Calculated properties

Q: What does DFT (r2SCAN) give for Ca2AuGeSi2 [Fmmm]?
A: The energy above the convex hull is 0.0 meV/atom, the cohesive energy is 4.15 eV/atom, the Fermi-level density of states is 0.12 per eV per atom, the unrenormalised electronic heat capacity coefficient is 1.68 mJ/(mol K²), the crystal density is 5.19 g/cm3 and the heat of formation with spin-orbit effects included is -0.696 eV/atom.

Q: What does DFT (r2SCAN) give for Ba6Ga5 [Immm]?
A: The energy above the convex hull is 112 meV/atom, the cohesive energy is 2.74 eV/atom, the Fermi-level density of states is 0.39 per eV per atom, the unrenormalised electronic heat capacity coefficient is 10.1 mJ/(mol K²) and the crystal density is 4.75 g/cm3.

Task: estimate the DFT (r2SCAN) result for Ta5MoMn4 [P4/mmm].
Answer: energy above the convex hull 37 meV/atom, cohesive energy 5.94 eV/atom, Fermi-level density of states 0.52 per eV per atom, unrenormalised electronic heat capacity coefficient 12.3 mJ/(mol K²), crystal density 13.83 g/cm3 and heat of formation with spin-orbit effects included -0.120 eV/atom

Task: estimate the DFT (r2SCAN) result for Ni2Pt3Zn [P4/mmm].
Answer: energy above the convex hull 19 meV/atom, cohesive energy 4.92 eV/atom, Fermi-level density of states 0.75 per eV per atom, unrenormalised electronic heat capacity coefficient 10.62 mJ/(mol K²), crystal density 15.77 g/cm3 and heat of formation with spin-orbit effects included -0.262 eV/atom

Q: What does harmonic phonons in HSE06 (with PBEsol+U's Born charges) give for Ge2VO6 [P4_2/mnm] (element: Ge)?
A: The first phononic band gap edge ratio ω_top/ω_bottom from HSE06 (1 when there is no gap) is 1, the zero-point vibrational energy calculated with HSE06 is 82.9 meV/atom, the vibrational contribution to the entropy at T = 298 K at the HSE06 level is 121.5 J/(mol K), the HSE06 harmonic constant-volume heat capacity CV at 298 K is 153.0 J/(mol K), the Ge phonon band center from HSE06 is 277 cm^-1 and the HSE06-calculated mean force constant of the germanium sublattice is 406 N/m.

Q: What does DFT (r2SCAN) give for PtAu2Sn2Bi2 [C2/m]?
A: The energy above the convex hull is 77 meV/atom, the cohesive energy is 3.51 eV/atom, the Fermi-level density of states is 0.35 per eV per atom, the unrenormalised electronic heat capacity coefficient is 5.74 mJ/(mol K²), the crystal density is 12.1 g/cm3 and the heat of formation with spin-orbit effects included is -0.114 eV/atom.

Q: What does r2SCAN+rVV10 give for Sr2Ca2As2O [I4/mmm]?
A: The isochoric heat capacity CV at T = 50 K is 53.2 J/(mol K), the isochoric heat capacity CV at T = 100 K is 110.6 J/(mol K), the isochoric heat capacity CV at T = 200 K is 149.8 J/(mol K), the isochoric heat capacity CV at T = 298 K is 162.4 J/(mol K), the isochoric heat capacity CV at T = 600 K is 171.5 J/(mol K) and the isochoric heat capacity CV at T = 1000 K is 173.6 J/(mol K).

Task: estimate the r2SCAN+rVV10 result for Ag2SbSeS2 [Cmc2_1].
Answer: energy above the convex hull 119 meV/atom, cohesive energy 3.09 eV/atom, Fermi-level density of states 0.40 per eV per atom, unrenormalised electronic heat capacity coefficient 5.70 mJ/(mol K²), crystal density 5.25 g/cm3 and heat of formation with spin-orbit effects included -0.086 eV/atom

Q: What does r2SCAN+rVV10 give for NbW3S8 [Pmm2]?
A: The energy above the convex hull is 12 meV/atom, the cohesive energy is 5.70 eV/atom, the Fermi-level density of states is 0.21 per eV per atom, the unrenormalised electronic heat capacity coefficient is 5.9 mJ/(mol K²), the crystal density is 6.78 g/cm3 and the heat of formation with spin-orbit effects included is -0.965 eV/atom.

Q: What does DFT (r2SCAN) give for Fe5Ga3 [Cmmm]?
A: The energy above the convex hull is 27 meV/atom, the cohesive energy is 4.07 eV/atom, the Fermi-level density of states is 0.36 per eV per atom, the unrenormalised electronic heat capacity coefficient is 6.88 mJ/(mol K²) and the crystal density is 7.98 g/cm3.

Q: What does PBEsol+DMFT give for CaNi2P2 [Fmmm] (cell parameters taken from SmNi2P2)?
A: The Sommerfeld constant is 5.785 mJ/(mol K²).

Task: estimate the DFT (r2SCAN) result for Ag2InBS4 [I-4].
Answer: S_vib at 50 K 46.4 J/(mol K), S_vib at 100 K 102.4 J/(mol K), S_vib at 200 K 191.2 J/(mol K), S_vib at 298 K 256.8 J/(mol K), S_vib at 600 K 384.8 J/(mol K) and S_vib at 1000 K 484.8 J/(mol K)